Computed values

1. SnTiSe4 in C2: r²SCAN+D3(BJ) unit cell volume 1167 Å³, number of formula units Z 8, volume per atom 24.31 Å³
2. monoclinic Sb2SSe2 in C2/m, monoclinic: PET-OMat-S+D3(BJ) (machine-learned potential) unit cell volume 255.9 Å³, number of atoms in the cell 10, volume per atom 25.59 Å³
3. orthorhombic CuAl4 in Immm, orthorhombic: GGA-PBEsol unit cell volume (Z = 2) 150.5 Å³
4. tetragonal YZr4N4 in I4/m, tetragonal: r²SCAN unit cell volume 252.2 Å³, number of formula units Z 2
5. tetragonal Pb2TiRuO6 in P4/mmm, tetragonal: r²SCAN (remark: doubtful) unit cell volume 122.8 Å³, number of formula units Z 1
6. Ba2PSbO6 in Fm-3m: r²SCAN unit cell volume 525.6 Å³, number of formula units Z 4
7. GaSi3C3N in Pm: GGA-PBEsol unit cell volume 84.16 Å³, number of atoms in the cell 8
8. orthorhombic MgCdZnO3 in Cmc21, orthorhombic: r²SCAN unit cell volume 1188 Å³, number of atoms in the cell 96, volume per atom 12.38 Å³